{"formula": "YFe3Al9", "sg": "C2/m, #12", "xc": "r²SCAN", "net magnetization [μB per atom]": 0.4}
{"formula": "Ti2VS4", "sg": "C2/m", "xc": "r²SCAN", "net magnetization [μB per atom]": 0.0}
{"formula": "AcUPO2", "sg": "Cmcm, #63", "xc": "r²SCAN", "net magnetization [μB per atom]": 0.0}
{"formula": "Rb3LiMn2InF11", "sg": "P4/nmm, #129", "xc": "r2SCAN+U", "remark": "the magnetic order is undecided", "net magnetization [μB per atom]": 0.0}
{"formula": "Sc3BN", "sg": "Cmcm, #63", "xc": "r²SCAN", "remark": "the magnetic order is undecided", "net magnetization [μB per atom]": 0.1}
{"formula": "Cs2Np2VSe6", "sg": "C2/m, #12", "xc": "r2SCAN+rVV10", "net magnetization [μB per atom]": 0.8}
{"formula": "Li3MnPu2S6", "sg": "C2/m, #12", "xc": "r²SCAN", "net magnetization [μB per atom]": 0.3}
{"formula": "NiSeO4·H2O", "sg": "C2/c, #15", "xc": "r2SCAN+U", "net magnetization [μB per atom]": 0.0}